Calculated properties

r2SCAN+rVV10 predicts that HgCu2SiTe3S (space group Cm) has a κ_L along the highest-κ direction at 300 K (r2SCAN, BTE) of 1.48 W/(m K).

r2SCAN+D4 gives GeS (space group Cmc2_1) (temperature: 300) a κ_L along the highest-κ direction at 300 K (r2SCAN, BTE) of 12.25 W/(m K), an average lattice thermal conductivity κ_L at 300 K without isotope scattering (Boltzmann transport equation, r2SCAN) of 6.93 W/(m K), a τ_4ph⁻¹/τ_tot⁻¹ for heat-carrying modes (r2SCAN-BTE, T = 300 K) of 5.9 %, a Λ at κ_cum/κ_L = 0.5 (r2SCAN phonon BTE, 300 K) of 29.9 nm, a phononic thermal conductivity κ_ph parallel to the crystallographic a axis at 300 K from the BTE at the r2SCAN level of 12.25 W/(m K) and a κ_L along b at 300 K (r2SCAN, phonon BTE) of 2.28 W/(m K). Experiment gives GeS (Pnma) a thermal conductivity of 2 W/(m K) (single crystal, 298 K, approximate).

r2SCAN+rVV10 predicts that Cs2Zn3SnP4 (space group Cm) has a κ_L along the highest-κ direction at 300 K (r2SCAN, BTE) of 2.81 W/(m K).

r2SCAN gives AlCdCuTe3 (space group C222_1) (temperature: 300) a κ_L along the highest-κ direction at 300 K (r2SCAN, BTE) of 4.99 W/(m K), an average lattice thermal conductivity κ_L at 300 K without isotope scattering (Boltzmann transport equation, r2SCAN) of 4.41 W/(m K), a τ_4ph⁻¹/τ_tot⁻¹ for heat-carrying modes (r2SCAN-BTE, T = 300 K) of 16.8 %, a Λ at κ_cum/κ_L = 0.5 (r2SCAN phonon BTE, 300 K) of 126.8 nm, a phononic thermal conductivity κ_ph parallel to the crystallographic a axis at 300 K from the BTE at the r2SCAN level of 3.37 W/(m K) and a κ_L along b at 300 K (r2SCAN, phonon BTE) of 4.70 W/(m K).

r2SCAN gives Ba2CaUO6 (space group P21/c) a κ_L along the highest-κ direction at 300 K (r2SCAN, BTE) of 1.65 W/(m K).

r2SCAN predicts that Al2Cu2Se3S (space group C2) has a κ_L along the highest-κ direction at 300 K (r2SCAN, BTE) of 6.00 W/(m K).

r2SCAN gives Co2WTiNaAs3 (space group P3m1) (temperature: 300) a κ_L along the highest-κ direction at 300 K (r2SCAN, BTE) of 10.85 W/(m K), an average lattice thermal conductivity κ_L at 300 K without isotope scattering (Boltzmann transport equation, r2SCAN) of 7.69 W/(m K), a τ_4ph⁻¹/τ_tot⁻¹ for heat-carrying modes (r2SCAN-BTE, T = 300 K) of 6.6 %, a Λ at κ_cum/κ_L = 0.5 (r2SCAN phonon BTE, 300 K) of 34.3 nm, a phononic thermal conductivity κ_ph parallel to the crystallographic a axis at 300 K from the BTE at the r2SCAN level of 10.85 W/(m K) and a κ_L along b at 300 K (r2SCAN, phonon BTE) of 10.85 W/(m K).